Computed values

## H<sub>2</sub>Sr<sub>2</sub>Te (P-3m1, no. 164)
optB86b-vdW results
net magnetisation per formula unit: 0.00 Bohr magnetons

## NbO<sub>4</sub>V (Imm2, no. 44)
PBE results
remark: another spin order may be lower
net magnetisation per formula unit: 2.00 Bohr magnetons

## FeLaS<sub>3</sub> (Pm-3m, no. 221)
r²SCAN results
remark: another spin order may be lower
net magnetisation per formula unit: 3.27 Bohr magnetons

## S<sub>7</sub>SeVW<sub>3</sub> (P3m1, no. 156)
PBE+D3(BJ) results
remark: another spin order may be lower
net magnetisation per formula unit: 0.71 Bohr magnetons

## Cl<sub>6</sub>K<sub>2</sub>Pu (C2/m, no. 12)
PBEsol results
net magnetisation per formula unit: 4.00 Bohr magnetons

## FeSn3Ge8Te12 (P1)
r²SCAN+rVV10 results
net magnetisation per formula unit: 0.00 Bohr magnetons

## Cu2O(SeO3) (P213)
r²SCAN+U results
net magnetisation per formula unit: 1.00 Bohr magnetons

## Al<sub>7</sub>O<sub>12</sub>Ti (P1, no. 1)
r²SCAN results
remark: another spin order may be lower
net magnetisation per formula unit: 1.0 Bohr magnetons

## As<sub>2</sub>HfO<sub>8</sub>Sr (C2/m, no. 12)
r²SCAN results
net magnetisation per formula unit: 0.00 Bohr magnetons

## Mg<sub>3</sub>Se<sub>2</sub>Te (Cc, no. 9)
HSE06 results
net magnetisation per formula unit: 0.00 Bohr magnetons

## Co<sub>3</sub>Cu<sub>5</sub>Ni<sub>6</sub> (Cm, no. 8)
PBEsol results
remark: another spin order may be lower
net magnetisation per formula unit: 7.59 Bohr magnetons

## FeNi<sub>3</sub>V<sub>2</sub> (P4/mmm, no. 123)
r²SCAN results
remark: another spin order may be lower
net magnetisation per formula unit: 3.55 Bohr magnetons

## CaTiN2 (I-42d)
HSEsol results
net magnetisation per formula unit: 0.00 Bohr magnetons

## BF<sub>4</sub>In (I4<sub>1</sub>/amd, no. 141)
r²SCAN+rVV10 results
net magnetisation per formula unit: 0.00 Bohr magnetons

## AgP<sub>2</sub>Se<sub>6</sub>V (P1, no. 1)
r²SCAN+U+rVV10 results
net magnetisation per formula unit: 2.0 Bohr magnetons

## Tl2CuCoFeS4 (P4222)
HSE06+D3 results
net magnetisation per formula unit: 0.00 Bohr magnetons